Computed values

r2SCAN+rVV10 predicts that AgBiGe₂Se₆ [C2/c, no. 15] has an electrons per atom (filled shells, Ag 4d) of 9.8, a band centre from the valence band top (filled shells, Ag 4d) of -3.49 eV, an electrons per atom (filled shells, Bi 6s) of 2.0, a band centre from the valence band top (filled shells, Bi 6s) of -10.62 eV, an electrons per atom (filled shells, Bi 6p) of 2.3 and an electrons per atom (filled shells, Ge 4s) of 1.3.
r2SCAN gives CaAuIn (100) [Pnma, no. 62] (top layer Ca, then Ca) a work function of 2.53 eV.
r2SCAN predicts that MgGeTeO6 [P-31c] (at 300 K) has a frequency below which heat is carried in 100 nm grains (50%) of 113 cm-1 and a frequency below which heat is carried in 100 nm grains (90%) of 288 cm-1.
r2SCAN+U predicts that alpha-sodium ferrite [R3̄m, no. 166] (T/K = 300) has a lattice thermal conductivity of 12 W/(m K), an isotopically pure lattice thermal conductivity of 12 W/(m K), a lattice thermal conductivity in 100 nm grains of 8.4 W/(m K), a lattice thermal diffusivity of 3.7 mm²/s, an isochoric heat capacity of 3.14 MJ/(m³ K) and a heat capacity weighted anharmonic linewidth percent of frequency of 2.4.
HSE06 predicts that Na₂PbNpS₄ [P2/m, no. 10] has a computed band gap of 1.68 eV.
r2SCAN gives YIrAl₄Si₂ [P4/mmm, no. 123] a nearest neighbours (Si–Si) of 2.29 Å, a nearest neighbours (Ir–Al) of 2.49 Å and a nearest neighbours (Y–Si) of 3.16 Å.
MS2 predicts that GaAl2N3 [Imm2] has a median energy of the optical transitions of 8.547 eV.
r2SCAN with spin–orbit coupling gives valence-band holes in PbSe₂ (lead diselenide) [I4/mcm, no. 140] (remark: The undoped crystal's own electrons and holes change the coefficient by 10 μV/K or more up to 10²⁰ per cm³ at 300 K, up to 10²⁰ at 600 K and up to 10²⁰ at 900 K, and the second set's often at heavier doping and lower temperature too. Those values, of which some even have their sign reversed, hang on the overlap, and on giving electrons and holes the same relaxation time. r2SCAN can close a real gap. HSE06 gives these bands no gap) a Seebeck coefficient at 900 K (doping 1e+18 per cm³) of -21 μV/K, a Seebeck coefficient at 900 K (doping 1e+19 per cm³) of -15 μV/K, a Seebeck coefficient at 900 K (doping 1e+20 per cm³) of 46 μV/K and a Seebeck coefficient at 900 K (doping 1e+21 per cm³) of 83 μV/K.
r2SCAN+rVV10 predicts that TlAgScBr₆ [C2, no. 5] has a distance to the next valence band of its spin of 0.08 eV.
r2SCAN gives MoZn₇ [Fm3̄m, no. 225] a shear modulus of 51 GPa and a Young's modulus of 135 GPa.
r2SCAN predicts that zinc-blende gallium(III) nitride (uniaxial strain ε = -3% along [111]) has an energy relative to the unstrained cell of 12.52 meV/atom and a uniaxial stress, positive in tension of -11.47 GPa.
r2SCAN gives Ba₃B₆O₁₁(OH)₂ [Pc, no. 7] an elastic constant (C44) of 33.4 GPa, an elastic constant (C55) of 38.2 GPa, an elastic constant (C66) of 33.1 GPa, an elastic constant (C15) of 0.3 GPa, an elastic constant (C25) of 10.2 GPa and an elastic constant (C35) of 5.1 GPa.
HSE06 gives TbAc₂InO₆ [P2₁/c, no. 14] (remark: 4f levels left out) a computed least direct gap of 5.46 eV, a computed band gap with spin-orbit coupling of 5.03 eV and a computed least direct gap with spin-orbit coupling of 5.39 eV.
r2SCAN+rVV10 with HSE06 band edges gives a Va_O center in Bi₂O₂(TeO₃) [Aem2, no. 39] (under growth conditions most conducive to the defect, on the 4a site at (0, 0, 0.27)) (remark: further charges may be stable) a formation energy with Fermi level at valence band top (charge +2) of -3.02 eV and a formation energy with Fermi level at valence band top (charge 0) of 1.93 eV.
r2SCAN+rVV10 gives SnO (stannous oxide) [P6₃mc, no. 186] a density of 5.943 g/cm³, a mean distance to the nearest neighbour of 2.157 Å, a lattice constant a of 3.785 Å, a lattice constant c of 12.14 Å and a mean distance from the Sn site to its 4 nearest neighbours of 2.252 Å. Measurements on SnO (P4/nmm) find a density of 6.45 g/cm³ (given as specific gravity).
PBEsol gives FeSi-type RuSi [P213] (+1% uniaxial strain along [110], other dimensions held) an energy relative to the unstrained cell of 1.571 meV/atom and a uniaxial stress, positive in tension of 3.858 GPa.
HSE06 gives the (11-23) surface of BiCr3(BO3)4 [R32] (ending in 2 O over half a plane of O, B (out of BO) and 2 Cr, from the bulk band edges) a surface ionization energy of 6.89 eV.
r2SCAN predicts that Sc₂Ni₃IrSi₄ [P4̄m2, no. 115] has a mean interband ε2 from 800 to 2500 nm of 24.
r2SCAN predicts that AcRu₂B₂ [Fddd, no. 70] has a unscreened plasma energy of free electrons of 2.64 eV, a least unscreened plasma energy over polarisations of 2.16 eV, a lowest plasmon of 12.99 eV, a sunlight absorbed by an opaque piece of 50 %, a daylight through a 10 nm film of 22 % and a width of hyperbolic range of 0.00 eV.
HSE06 gives the Al_Hf-Ti_Hf associate in ferroelectric orthorhombic hafnium dioxide (remark: Al_Hf–Ti_Hf(-8) may not be converged; some electrons of Al_Hf–Ti_Hf(-8) may be the host's own) a transition level above valence band (-3/-8) of 5.99 eV and a transition level below conduction band (-3/-8) of 0.10 eV.
r2SCAN+rVV10 gives Tl₂SrTiS₄ [Pmn2₁, no. 31] an energy above hull of 87 meV/atom, a cohesive energy of 4.28 eV/atom, a density of 4.78 g/cm³ and a formation energy with spin-orbit coupling of -1.257 eV/atom.
r2SCAN predicts that Sc3Hf3TiN8 [R-3m] has a states at the Fermi level per eV per atom of its element (Sc 3d) of 0.22, a states at the Fermi level per eV per atom of its element (Hf 5d) of 0.21, a states at the Fermi level per eV per atom of its element (Ti 3d) of 0.096 and a states at the Fermi level per eV per atom of its element (N 2p) of 0.037.
r2SCAN predicts that Ti 2p in cubic strontium titanium oxide (reference: titanium, in space group 194) has a binding energy from the valence band top of 455.45 eV, a binding energy shift of 1.65 eV, an initial state part of the shift of -0.13 eV and a screening part of the shift of 1.79 eV.
r2SCAN+rVV10 gives CuMnSb₂Se₅ [Cmc2₁, no. 36] a states at the Fermi level of 0.33 per eV per atom.